DFT results

We ran r2SCAN shifted to the HSE06 gap on the sodium lithium silicide NaLi₃Si₆ (space group Pnma) and found that its refractive index n along [100] at λ = 589 nm is 4.54, its refractive index along the b axis at 589 nm is 4.87 and its refractive index along the c axis at 589 nm is 4.79.
We ran r2SCAN+rVV10 on Sr3Bi2 (space group R-3) (at 300 K) and found that its frequency at 50% cumulative lattice thermal conductivity for 100 nm grains is 32 cm⁻¹ and its frequency at 90% cumulative lattice thermal conductivity for 100 nm grains is 82 cm⁻¹.
We ran r2SCAN, of the electrons alone, at long wavelengths on LiGaTiGeO₆ (space group P1) and found that its n_max − n_min is 0.256 and its RI is 2.015.
We ran DFT (PBEsol) on the lanthanum tantalum niobium sulfide La₂TaNbS₈ (space group C2) and found that its arithmetic mean of the Voigt and Reuss shear moduli is 28.38 GPa, its Young's modulus (Voigt–Reuss–Hill average) is 75.44 GPa, its maximum zone-centre vibrational frequency of the computational cell is 417.5 cm⁻¹, its Hill-averaged Poisson ratio is 0.329, its vL (polycrystal) is 4.751 km s⁻¹ and its S-wave velocity of the polycrystalline material is 2.397 km s⁻¹.
When the hafnium phosphide HfP₂ (space group Pnma) is calculated with r2SCAN with spin–orbit coupling (remark: The undoped crystal's own electrons and holes change the coefficient by 10 μV/K or more up to 10²¹ per cm³ at 300 K, up to 10²¹ at 600 K and up to 10²¹ at 900 K, and the second set's often at heavier doping and lower temperature too. Those values, of which some even have their sign reversed, hang on the overlap, and on giving electrons and holes the same relaxation time. r2SCAN can close a real gap. HSE06 gives these bands no gap), the undoped Seebeck coefficient at 300 K is 0 μV K⁻¹, the undoped Seebeck coefficient at 600 K is -3 μV K⁻¹ and the undoped Seebeck coefficient at 900 K is -9 μV K⁻¹.
We ran r2SCAN meta-GGA on Mg2AlVO6 (space group R3) and found that its ordinary refractive index is 2.214 and its refractive index nc (E ∥ c) is 2.209.
We ran r2SCAN+U on the potassium plutonium vanadium oxide KPuV₂O₈ (space group C2/m) and found that its magnetisation μ0M is 0.17 T.
We ran r2SCAN+rVV10 on the cesium selenide CsSe₄ (space group P2₁/c) and found that its volumetric mass density is 4.76 g/cm³, its decomposition energy ΔEd (compound minus competing phases) is -6 meV per atom and its atomization energy per atom is 2.85 eV/atom.
When intermetallic TiNb₅Ir₂ (space group P-4m2) is calculated with PBEsol with spin–orbit coupling, the ρ (I ∥ a) at 300 K is 27 micro-ohm cm and the resistivity parallel to c at 300 K is 24 micro-ohm cm.
When Pt₅GeSi (space group P4/mmm) is calculated with r2SCAN meta-GGA, the DOS at EF is 0.12 per eV per atom.
When RaSr3Zr4O12 (space group I4mm) is calculated with r2SCANh, the calculated band-gap energy is 4.69 eV.
When the copper ruthenium oxide Cu₃RuO₆ (space group R-3) is calculated with r2SCAN meta-GGA, the V/N is 10.1 Å³ per atom.
We ran r2SCAN+rVV10 on Tl₃AsS₃ (space group R3m) and found that its E above hull is 0.0 meV per atom, its atomization energy per atom is 3.16 eV/atom, its volumetric mass density is 7.04 g/cm³ and its energy of formation including the spin-orbit interaction is -0.335 eV/atom. Experiment gives Tl3AsS3 (R3m) a density of 7.1 g/cm³ (ellisite, synthetic).
When RuRh2Pt (space group P4/mmm) is calculated with DFT (PBEsol), the density of states within about 0.2 eV of the Fermi energy is 0.999 states/eV per atom, the Fermi-surface average of vF is 5.010 10⁵ m/s, the arithmetic mean of the Voigt and Reuss shear moduli is 169.3 GPa, the Young's modulus (Voigt–Reuss–Hill average) is 428.8 GPa, the elastic stiffness constant C11 is 596.8 GPa and the elastic stiffness constant C12 is 121.2 GPa.
When LaSc2ZrO (space group P4/mmm) is calculated with r2SCAN meta-GGA, the n(Zr 4d) per atom summed over filled states is 3.0, the occupied Zr 4d band center relative to the Fermi level is -0.77 eV, the n(O 2p) per atom summed over filled states is 4.9 and the occupied O 2p band center relative to the Fermi level is -5.68 eV.
We ran r2SCAN meta-GGA on the scandium zinc antimonide Sc₆ZnSb₂ (space group P-62m) and found that its magnetic transition temperature (MFA) is 954 K, its paramagnetic Curie–Weiss temperature is 942 K and its energy width of the spin-wave spectrum is 888 meV.
We ran r2SCAN+rVV10 and r2SCAN on paraguanajuatite (Bi₂Se₃) and found that its averaged LO-phonon energy ELO is 19 meV.
We ran HSE06+D3 on C₁₈H₁₂BrN₃O₃ (space group P-1) and found that its calculated band-gap energy is 3.09 eV.
We ran HSE06 hybrid DFT on CaGa2GeO6 (space group C2/c) and found that its calculated band-gap energy is 4.56 eV.
We ran r2SCAN meta-GGA on intermetallic SrSc₅In₃ (space group P6₃/mcm) (remark: metallic, and in good metals electrons carry most of the heat) and found that its B/G is 1.54, its longitudinal speed of sound is 4.72 km s⁻¹, its vt is 2.78 km s⁻¹, its mean sound speed is 3.08 km s⁻¹, its characteristic Debye temperature Θ is 315 K and its κL,min is 0.67 W/(m·K).
We ran r2SCAN meta-GGA on Li₄CrVTe₂O₁₂ (space group P1) and found that its magnetisation μ0M is 0.18 T.
When calcium ferrite-type MgAl₂O₄ (space group Pnma) is calculated with r2SCAN meta-GGA, the optical permittivity ε_opt is 3.09, the lattice contribution to the permittivity ε_latt is 11.8, the RI is 1.76, the n_max − n_min is 0.010, the normal-incidence reflectance below the band gap is 0.076 and the optical polarizability is 5.87 Å³ per formula unit. When MgAl2O4 (Fd-3m) is measured, the electronic permittivity is 2.96 (square of refractive index). When MgAl2O4 (spinel, Fd-3m) is measured, the refractive index is 1.72 (visible light).
We ran AMSET, without screening, in r2SCAN with spin-orbit coupling on CsGaS₂-mC16 (space group C2/c) (temperature: 600, carriers: electrons, doping: 19) and found that its AMSET electron drift mobility at T = 600 K is 2 cm²/Vs, its n-type Seebeck coefficient S (10¹⁹ cm⁻³, 600 K, AMSET) is -494 μV K⁻¹ and its (S²σ)_max (n-type, T = 600 K, AMSET) is 4.1 μW/(cm K²).
When ZnCrTi(PO4)3 (space group R3c) is calculated with r2SCAN+U, the formation energy is -2.56 eV/atom.